{"compound": "zirconium vanadium silicide (Zr2VSi)", "space_group": "P2_1/m, no. 11", "method": "r2SCAN", "volume of the unit cell [Å³]": 149.7, "number of atoms in the cell": 8}
{"compound": "Y2CrFe3Co2C2", "space_group": "Fmmm, no. 69", "method": "r2SCAN", "remark": "doubtful: the cell isn't fully relaxed", "volume of the unit cell [Å³]": 513.3, "number of atoms in the cell": 40}
{"compound": "BaPdCl4", "space_group": "Pbcn", "method": "HSE06", "volume of the conventional unit cell (Z = 4) [Å³]": 674.2}
{"compound": "iron cobalt phosphide (Fe4CoP4)", "space_group": "Cm, no. 8", "method": "r2SCAN", "unit cell volume (Z = 2) [Å³]": 227.7}